[r2SCAN meta-GGA] monoclinic TiEuO₃Br (C2/m, #12): energy of formation = -3.01 eV/atom
[r²SCAN+rVV10] monoclinic NaSnHPO₄F (P2₁/c, #14): energy of formation = -2.16 eV/atom